Calculations on Cs4MgCdSi2 [C2/m] with PET-MAD-S 1.6+D3(BJ) (machine-learned potential) yield a volume of the unit cell of 645.6 Å³ and a number of atoms in the cell of 16.
Calculations on tetragonal Co4Sc3LaGe2Si2 [I4mm, #107] with r2SCAN meta-GGA yield a volume of the unit cell (Z = 2) of 407.4 Å³.
With PBEsol+D3, we obtain for rhombohedral Ag3TeS3F [R3m, #160] a volume of the unit cell (hexagonal axes) of 521.9 Å³ and a number of atoms in the cell of 24.
Calculations on delta-HfN with RPBE yield a volume of the unit cell (8 atoms) of 94.83 Å³ and a volume per atom of 11.85 Å³.
With r2SCAN meta-GGA, we obtain for monoclinic GaAg2Ca8 [C2/m, #12] a volume of the unit cell of 703.8 Å³ and a number of formula units Z of 2.
With DFT (PBEsol), we obtain for tetragonal Cd2Mg2BaTe5 [P-4m2, #115] a volume of the unit cell of 341.3 Å³ and a number of atoms in the cell of 10.
Calculations on orthorhombic ordered Sc0.5In0.25Ga0.25N [Pmm2, #25] with PET-OMAD-S (machine-learned potential) yield a volume of the unit cell of 88.98 Å³, a number of atoms in the cell of 8 and a volume per atom of 11.12 Å³.
With r²SCAN+rVV10, we obtain for LiPbF3 [P63mc] a volume of the unit cell of 239.0 Å³ and a number of formula units Z of 4.